Calculated properties

PET-OMat-S+D3(BJ) (machine-learned potential) predicts that trigonal In3GaB2Sb6 (P3m1) has a unit cell volume (12 atoms) of 332.6 Å³.

SOGGA gives tetragonal CaPt2GaSi (P4/nmm) a conventional cell volume of 175.4 Å³ and a number of atoms in the cell of 10.

r2SCAN gives trigonal V4Mo2Cr3 (P-3m1) a conventional cell volume (9 atoms) of 121.1 Å³.

r2SCAN predicts that monoclinic SrCuC (C2/m) has a volume of the conventional unit cell (Z = 4) of 246.5 Å³.

PET-OMAD-S (machine-learned potential) gives MgCd2Se3 (P-3m1) a unit-cell volume (6 atoms) of 130.1 Å³.

r2SCAN+D3(BJ)-ATM+SOC predicts that rhombohedral Sr2Cu3Sn (R-3m) has a unit cell volume (hexagonal axes) of 380.2 Å³ and a number of atoms in the cell of 18.

PET-MAD-S 1.6 (machine-learned potential) gives monoclinic In3AsS3 (P2_1/m) a cell volume of 324.1 Å³ and a number of atoms in the cell of 14.

r2SCAN predicts that CsAgI2 (Cmc21) has a unit cell volume (Z = 4) of 676.0 Å³.

r2SCAN predicts that tetragonal BaLaTi4As4O2 (P4/mmm) has a cell volume V of 227.9 Å³, a number of atoms in the cell of 12 and a volume per atom of 18.99 Å³.

r2SCAN+rVV10 predicts that Al2NP (Amm2) has a cell volume of 405.6 Å³ and a number of formula units Z of 6.

revPBE predicts that trigonal GaY3N4 (P3m1) has a cell volume (8 atoms) of 135.9 Å³.

r2SCAN predicts that tetragonal Ni5GaSb (P4/mmm) has a volume of the unit cell (Z = 1) of 90.51 Å³ and a volume per atom of 12.93 Å³.

PET-OMat-S (machine-learned potential) gives CsHg2GaSe4 (I222) a cell volume of 563.4 Å³, a number of formula units Z of 2 and a volume per atom of 35.21 Å³.

WC predicts that Cr2Ga (I4/mcm) has a conventional cell volume (Z = 4) of 154.5 Å³.

r2SCAN-L gives orthorhombic Ta2WSi6 (C222) a cell volume (18 atoms) of 254.7 Å³ and a volume per atom of 14.15 Å³.

GFN1-xTB (tight binding) gives rhombohedral Pb3SnSe4 (R-3m) a volume of the unit cell (hexagonal axes, Z = 3) of 599.8 Å³ and a volume per atom of 24.99 Å³.

LDA predicts that cubic Ta3Mo (Fm-3m) has a unit-cell volume (Z = 4) of 264.5 Å³ and a volume per atom of 16.53 Å³.

r2SCAN predicts that Pt2Zn (Pnma) has a unit cell volume (12 atoms) of 175.4 Å³.

SevenNet-0+D3(BJ) (machine-learned potential) predicts that monoclinic B2NP (Cm) has a unit cell volume of 73.41 Å³, a number of atoms in the cell of 8 and a volume per atom of 9.176 Å³.

r2SCAN+rVV10 predicts that triclinic Na19Sm13Bi8O40 (P1) has a volume of the conventional unit cell (80 atoms) of 1192 Å³.

r2SCAN+rVV10 gives tetragonal BeCuAgGeSe4 (I-4) a cell volume (Z = 2) of 342.4 Å³ and a volume per atom of 21.40 Å³.

r2SCAN gives orthorhombic HoRuSi (Pnma) a cell volume V of 210.5 Å³, a number of formula units Z of 4 and a volume per atom of 17.54 Å³.

EAM (force field) gives Ag2Al5 (R-3m) a unit-cell volume (hexagonal axes) of 350.2 Å³ and a number of formula units Z of 3.

TM gives ScAlGeSe (I-4m2) a unit-cell volume of 316.1 Å³, a number of atoms in the cell of 16 and a volume per atom of 19.76 Å³.

r2SCAN predicts that tetragonal YCo2Ge2 (I4/mmm) has a cell volume V (Z = 2) of 157.9 Å³.

r2SCAN gives rhombohedral HoBiO3 (R3c) a cell volume (hexagonal axes, Z = 6) of 469.8 Å³ and a volume per atom of 15.66 Å³.

PET-MAD-S 1.6 (machine-learned potential) gives tetragonal Sc2Ti2BiSb (I4mm) a unit cell volume (Z = 2) of 261.2 Å³ and a volume per atom of 21.77 Å³.

r2SCAN predicts that monoclinic Mn3FeSnSb3 (C2/c) has a unit cell volume of 664.6 Å³ and a number of formula units Z of 4.

PBE gives monoclinic TaSi5Ge6 (C2) a unit cell volume of 550.2 Å³, a number of formula units Z of 2 and a volume per atom of 22.93 Å³.

r2SCAN+D4 gives γ-copper(I) iodide (F-43m) a volume of the unit cell (8 atoms) of 215.2 Å³ and a volume per atom of 26.90 Å³.

MACE-MPA-0+D3(BJ) (machine-learned potential) predicts that Sb4S3Se3 (P21/m) has a unit cell volume of 516.3 Å³ and a number of formula units Z of 2.

r2SCAN+rVV10 predicts that monoclinic GeSSe (P2_1/m) has a unit cell volume (6 atoms) of 128.8 Å³.